Computed values

Formula  Space group  Theory  Result
Ca3Zn4  Immm  GGA-PBEsol  unit cell volume 327.8 Å³; number of formula units Z 2
TaNbN2  P-6  GGA-PBE  unit cell volume 138.2 Å³; number of formula units Z 3; volume per atom 11.52 Å³
BaBiCuF7  Pc  r²SCAN  unit cell volume (Z = 4) 592.8 Å³
ZrAl  Pnma  r²SCAN+SOC  unit cell volume (8 atoms) 155.2 Å³
Ag3Sn2Sb  P4/mmm  GGA-PBEsol  unit cell volume 127.2 Å³; number of formula units Z 1
Na3TbHfO5  P2/c  r²SCAN  unit cell volume 1029 Å³; number of formula units Z 8
HfZr2S2Te4  Cm  rev-vdW-DF2  unit cell volume 500.8 Å³; number of atoms in the cell 18; volume per atom 27.82 Å³
TiTc3O12  Im-3m  r²SCAN  unit cell volume (Z = 2) 421.1 Å³
BaZrAl8  C2/m  r²SCAN  unit cell volume 414.4 Å³; number of atoms in the cell 20
Au3Ga  Pm-3m  WC  unit cell volume 68.26 Å³; number of formula units Z 1; volume per atom 17.07 Å³
PtCu6In  P-6m2  GGA-PBEsol  unit cell volume (8 atoms) 103.3 Å³; volume per atom 12.91 Å³
AuCu2In  I-4m2  optB88-vdW  unit cell volume 127.6 Å³; number of atoms in the cell 8; volume per atom 15.95 Å³
Cs2SnTe4  Pnma  r²SCAN+rVV10  unit cell volume (28 atoms) 1162 Å³; volume per atom 41.51 Å³
ZnGeN2  R3m  PBEsol+D3(BJ)  unit cell volume (hexagonal axes, 12 atoms) 136.0 Å³
Ga2Al3As5  Cm  LDA  unit cell volume 445.7 Å³; number of formula units Z 2
SbBO3  Pna2_1  LDA  unit cell volume (20 atoms) 253.0 Å³
TiCo5Al4  P4/mmm  MACE-MPA-0 (machine-learned potential)  unit cell volume 119.2 Å³; number of formula units Z 1; volume per atom 11.92 Å³
Al3NAs2  I-4m2  PW91  unit cell volume 221.6 Å³; number of formula units Z 2
chalcopyrite BeGeAs2  -  r²SCAN  unit cell volume 316.4 Å³; number of atoms in the cell 16
eitelite Na2Mg(CO3)2  -  r²SCAN  unit cell volume (hexagonal axes, Z = 3) 341.9 Å³
Mg4Pt2GeSi  P-6m2  r²SCAN  unit cell volume 137.8 Å³; number of atoms in the cell 8
LiAlW2O8  P2  r²SCAN  unit cell volume 320.9 Å³; number of formula units Z 2; volume per atom 13.37 Å³
brookite (TiO2)  -  GGA-PBEsol  unit cell volume (24 atoms) 255.9 Å³; volume per atom 10.66 Å³
W2V2STe7  P3m1  r²SCAN+rVV10  unit cell volume 297.8 Å³; number of formula units Z 1; volume per atom 24.82 Å³
Cu2Co2PtMn  P4/mmm  MACE-MPA-0 (machine-learned potential)  unit cell volume 76.54 Å³; number of formula units Z 1
Ca2LaTaO6  R-3  r²SCAN-L  unit cell volume (hexagonal axes) 434.3 Å³; number of formula units Z 3
LuAg2O4  I4_1/a  r²SCAN  unit cell volume (28 atoms) 342.5 Å³
AuAlS2  R-3m  r²SCAN+D3(BJ)  unit cell volume (hexagonal axes) 227.8 Å³; number of formula units Z 3; volume per atom 18.98 Å³
NbGaSi  Fdd2  r²SCAN+D4  unit cell volume 369.4 Å³; number of atoms in the cell 24; volume per atom 15.39 Å³
hcp Tc  P63/mmc  HSEsol  unit cell volume (2 atoms) 27.36 Å³
Mg5Pd4Co  P4/mmm  GGA-PBEsol  unit cell volume 150.6 Å³; number of atoms in the cell 10; volume per atom 15.06 Å³
Sn2SiGeO8  Immm  rVV10  unit cell volume (24 atoms) 258.6 Å³; volume per atom 10.77 Å³